- Bi1 F1 O1 [I4122, tetragonal]: HSE06 unit cell volume 887.8 Å³, number of atoms in the cell 24, volume per atom 36.99 Å³
- Y8N7 [Fm-3m]: r2SCAN unit cell volume 945.6 Å³, number of formula units Z 4, volume per atom 15.76 Å³
- Al3 As1 P1 Sb1 [Cm, monoclinic]: PBEsol unit cell volume 575.3 Å³, number of formula units Z 4, volume per atom 23.97 Å³
- Hf1 O6 Sr2 Zr1 [P4/mmm, tetragonal]: LDA unit cell volume 136.4 Å³, number of formula units Z 1, volume per atom 13.64 Å³